{"formula": "MoCu2Ga4", "sg": "I4/mmm", "xc": "r2SCAN", "net magnetic moment [μB per formula unit]": 0.00}
{"formula": "Fe5IrSi2", "sg": "P-4m2", "xc": "r2SCAN", "net magnetic moment [μB per formula unit]": 11.64}
{"formula": "SrScInO4", "sg": "Pmc2_1", "xc": "r2SCAN", "net magnetic moment [μB per formula unit]": 0.00}
{"formula": "Ti3In", "sg": "Fm-3m", "xc": "r2SCAN", "net magnetic moment [μB per formula unit]": 2.50}
{"formula": "Cd2MnTe3", "sg": "I-4m2", "xc": "HSEsol", "net magnetic moment [μB per formula unit]": 0.00}
{"formula": "CaSi2O5", "sg": "P-1", "xc": "r2SCAN", "net magnetic moment [μB per formula unit]": 0.00}
{"formula": "Li2ReBr6", "sg": "R-3", "xc": "BEEF-vdW", "remark": "not the ground state", "net magnetic moment [μB per formula unit]": 3.00}
{"formula": "theta-CuGa2", "sg": "P4/mmm", "xc": "r2SCAN", "net magnetic moment [μB per formula unit]": 0.00}
{"formula": "Ba5Pd6", "sg": "Cmmm", "xc": "r2SCAN", "net magnetic moment [μB per formula unit]": 0.00}
{"formula": "Ca2PI", "sg": "R-3m", "xc": "r2SCAN", "net magnetic moment [μB per formula unit]": 0.00}
{"formula": "NbMo2N", "sg": "P4/nmm", "xc": "r2SCAN", "net magnetic moment [μB per formula unit]": 0.00}
{"formula": "Rh3Co4Ni", "sg": "Pm", "xc": "PBEsol", "remark": "another spin order may be lower", "net magnetic moment [μB per formula unit]": 8.49}
{"formula": "WReB", "sg": "C2/m", "xc": "r2SCAN", "net magnetic moment [μB per formula unit]": 0.00}
{"formula": "Bi4SnS7", "sg": "P-3m1", "xc": "r2SCAN+rVV10", "net magnetic moment [μB per formula unit]": 0.00}
{"formula": "Fe3TeO6", "sg": "R3", "xc": "HSEsol", "remark": "another spin order may be lower", "net magnetic moment [μB per formula unit]": 4.0}
{"formula": "Fe4CoSn2", "sg": "R-3m", "xc": "BEEF-vdW", "remark": "another spin order may be lower", "net magnetic moment [μB per formula unit]": 9.9}
{"formula": "BaGeS3", "sg": "P2_1/c", "xc": "r2SCAN+rVV10", "net magnetic moment [μB per formula unit]": 0.00}
{"formula": "Sn2GeSi", "sg": "P21/m", "xc": "r2SCAN", "net magnetic moment [μB per formula unit]": 0.00}
{"formula": "CaSc2S4", "sg": "Fd-3m", "xc": "r2SCAN", "net magnetic moment [μB per formula unit]": 0.00}
{"formula": "Li2Zn", "sg": "I4/mmm", "xc": "PBE", "net magnetic moment [μB per formula unit]": 0.00}
{"formula": "Mg8Cd16Zn7MoSe32", "sg": "C2", "xc": "r2SCAN+rVV10", "remark": "the magnetic order is undecided", "net magnetic moment [μB per formula unit]": 4.00}
{"formula": "ZrV2Se4", "sg": "Cm", "xc": "r2SCAN", "net magnetic moment [μB per formula unit]": 0.00}
{"formula": "K2MnCl4·2H2O", "sg": "I-42m", "xc": "r2SCAN+U", "net magnetic moment [μB per formula unit]": 0.00}
{"formula": "cubic Laves phase TaCo2", "xc": "revTPSS", "net magnetic moment [μB per formula unit]": 0.66}